DFT results

Compound; Space group; Case; Method; Remark; Result
Ta2Co3NiSi4; P-4m2; on the lattice of Hf2Co3NiSi4; HSE; -; net magnetization 0.4 Bohr magnetons per atom
Zr4N5; I4/m; -; PET-OMAD-S (machine-learned potential); -; K0 203 GPa
SrV2O6(001) with a Sr2SnS4(010) overlayer; -; -; r²SCAN+rVV10 with HSE06 band edges; -; "band offset VBM(Sr2SnS4) − VBM(SrV2O6) 2.62 eV; band offset CBM(Sr2SnS4) − CBM(SrV2O6) 2.00 eV"
CdIn2GeAs4; I-42m; -; HSE; -; calculated min. direct gap 0.47 eV
Al2In2N2PAs; Pmm2; +2% biaxial strain in the (100) plane; r²SCAN+D4; -; electronic DOS in a window of about ±0.2 eV centered on the Fermi energy 0.117 states/eV per atom
La5Sc4In4; I4/m; -; r²SCAN; -; g(EF) 0.67 per eV per atom
CsBrF6; R-3m; +1.5% biaxial strain in the (11-20) plane; HISS+SOC; -; "calculated direct band gap 5.817 eV; E_strain 0.420 meV/atom; mean in-plane normal stress in the tension-positive convention 0.222 GPa"
Ag2IrF8; C2/m; -; r²SCAN+rVV10; -; "ρλ product along the least favorable axis 323 ×10⁻¹⁶ Ω m²; spin polarization of the current -100 %"
cubic Y2O3; Ia-3; boron-for-oxygen substitution; r²SCAN with HSE06 band edges; further charges may be stable; "(−2/−1) CTL above the VBM 5.21 eV; (−2/−1) CTL below the CBM 0.45 eV; (−3/−2) CTL above the VBM 5.38 eV; (−3/−2) CTL below the CBM 0.28 eV"
Y2AsS; R-3m; -; r²SCAN; -; ΔEf -2.1 eV per atom
Zr3AlC2 MAX phase; -; at 600 K; r²SCAN; -; "phonon frequency below which 50% of the heat is carried 81 cm-1; phonon frequency below which 90% of the heat is carried 216 cm-1"
InPS; P213; temperature: 300; Boltzmann equation in PET-MAD, on a structure that the potential relaxed and DFT didn't; -; "orientationally averaged κph at room temperature from the BTE with MLIP force constants 1.92 W/(m·K); phonon thermal conductivity in the direction of highest conductivity at room temperature from Boltzmann transport calculations with an ML potential 1.92 W/(m·K); lattice thermal conductivity along the least conductive direction at room temperature (BTE, machine-learned potential) 1.92 W/(m·K); max-to-min anisotropy ratio of the phonon thermal conductivity at room temperature from BTE calculations with a machine-learned force field 1.00; average lattice thermal conductivity without isotope scattering at room temperature from the Boltzmann transport equation with a machine-learned interatomic potential 1.92 W/(m·K); mean frequency-normalised phonon linewidth at room temperature from MLIP-based Boltzmann transport 3.30 %"
ordered TiIn0.8Ga0.2; P4/mmm; -; PET-OMat-S (machine-learned potential); -; ΔEf -0.2 eV per atom
LuMn2Si2; I4/mmm; -; HSE; -; net magnetization 1.5 Bohr magnetons per atom
BaYMgNbO6; P1; -; r²SCAN; -; "average volume of barium atoms by Bader partitioning 20.5 Å3; average volume of yttrium atoms by Bader partitioning 13.3 Å3; average volume of magnesium atoms by Bader partitioning 4.7 Å3; average volume of niobium atoms by Bader partitioning 8.9 Å3; average volume of oxygen atoms by Bader partitioning 13.4 Å3"
Mn3PdS6; R-3; -; Boltzmann equation in r²SCAN; "without scattering by electrons or spins; metallic, and in good metals electrons carry most of the heat; the lattice part leaves out scattering by electrons, so may be too high"; "ratio of largest to smallest principal lattice thermal conductivity at room temperature from the phonon Boltzmann equation at the r²SCAN level 1.70; lattice thermal conductivity along the least conductive direction at room temperature (BTE, r2SCAN) 2.02 W/(m·K); isotropic average of the lattice thermal conductivity tensor at room temperature (Boltzmann transport, r2SCAN meta-GGA) 2.95 W/(m·K)"
Ni12Be5AlSi6; P3; -; r²SCAN; -; ΔEf -0.5 eV per atom
Zr3AlN(001) on BaZrO3(110); -; -; r²SCAN+rVV10; this method failed a lab check: work of separation; ideal work of separation 2.09 J/m^2
antiperovskite Y3TlC; -; -; r²SCAN; -; "percentage of the positive CTE contribution offset by negative-Grüneisen modes at room temperature (r2SCAN) 0.00 %; mean linear thermal expansion coefficient at room temperature within the full quasi-harmonic approximation (r2SCAN) 8.8 10⁻⁶/K"
Nb2AlC; R-3m; -1.5% biaxial strain in the (0001) plane; PET-MAD-S 1.6 (machine-learned potential); -; "E_strain 4.884 meV/atom; mean in-plane normal stress in the tension-positive convention -3.810 GPa"
ZrFeAl; Imma; -; r²SCAN; -; "magnetic moment at the Zr site -0.54 μ_B; magnetic moment at the Fe site 2.45 μ_B; magnetic moment at the Al site -0.04 μ_B"
KNaCe2Se4; P2/m; -; r²SCAN+rVV10 shifted to the HSE06 gap; -; "direct-transition absorption onset at α = 1 × 10⁴ cm⁻¹ 2.99 eV; calculated absorption onset energy minus bandgap 0.01 eV; direct-transition absorption onset at α = 10 × 10⁴ cm⁻¹ 5.04 eV; absorption coefficient at 589 nm from direct transitions 0.00 per μm; photovoltaic efficiency limit of a 0.5 μm film from direct optical transitions 3.4 %"
monoclinic β-MoO3; -; electrons; HSE06 + SOC; -; "Seebeck coefficient at 600 K and a carrier concentration of 1e+18 cm⁻³ -692 μV K⁻¹; Seebeck coefficient at 600 K and a carrier concentration of 1e+19 cm⁻³ -494 μV K⁻¹; Seebeck coefficient at 600 K and a carrier concentration of 1e+20 cm⁻³ -296 μV K⁻¹; Seebeck coefficient at 600 K and a carrier concentration of 1e+21 cm⁻³ -108 μV K⁻¹"
SiB4CP4; R3m; -; r²SCAN; -; "shear modulus G 173 GPa; Young's modulus E 392 GPa"
Au6Ag; P4/mmm; -; WC; -; electronic DOS in a window of about ±0.4 eV centered on the Fermi energy 0.254 states/eV per atom
LaMgAg; P-6m2; -; r²SCAN; -; "interband imaginary permittivity ε″ at 0.5 eV 94; interband imaginary permittivity ε″ at 0.75 eV 70; interband imaginary permittivity ε″ at 1 eV 53; interband imaginary permittivity ε″ at 1.25 eV 35; interband imaginary permittivity ε″ at 1.5 eV 33; interband imaginary permittivity ε″ at 2 eV 11"
MgZrIrIn; F-43m; -3% uniaxial strain along [110]; GGA-PBEsol; -; lowest zone-center optical phonon frequency (negative if imaginary) 127.8 cm-1
ScZr2Te4; C2/m; -; r²SCAN+rVV10; -; "Sc 3d projected DOS at the Fermi level (states/eV per Sc atom) 0.27; Zr 4d projected DOS at the Fermi level (states/eV per Zr atom) 1.20; Te 5s projected DOS at the Fermi level (states/eV per Te atom) 0.004; Te 5p projected DOS at the Fermi level (states/eV per Te atom) 0.10"
La2Rh3GeSi4; P-4m2; -; r²SCAN; -; "lanthanum 5d occupation number per atom 2.2; barycentre of the filled part of the La 5d band referenced to the Fermi energy -2.75 eV; lanthanum 4f occupation number per atom 0.2; barycentre of the filled part of the La 4f band referenced to the Fermi energy -1.93 eV; rhodium 4d occupation number per atom 8.4; barycentre of the filled part of the Rh 4d band referenced to the Fermi energy -2.81 eV"
K2NiBr2Cl4; I4/mmm; -; r²SCAN+U+rVV10; -; "ΔE_hull 148 meV/atom; theoretical density 3.23 g cm⁻³"
BaMg3Ga2; C2/m; -; r²SCAN; -; ρλ product along the least favorable axis 42.0 ×10⁻¹⁶ Ω m²
C15H19ClO3; P-1; -; r²SCAN+rVV10; -; "shortest C–H bond length 1.08 Å; shortest C–O bond length 1.21 Å; shortest C–C distance 1.38 Å; shortest C–Cl bond length 1.73 Å"